Calculated properties

* Hf5MoSi4 in P4/m: r2SCAN meta-GGA (remark: metallic, and in good metals electrons carry most of the heat) Pugh's ratio B/G 1.45, P-wave velocity VP 5.47 km s⁻¹, shear wave velocity 3.28 km s⁻¹, average speed of sound 3.63 km s⁻¹, TD 418 K, minimum lattice thermal conductivity κ_min 1.0 W m-1 K-1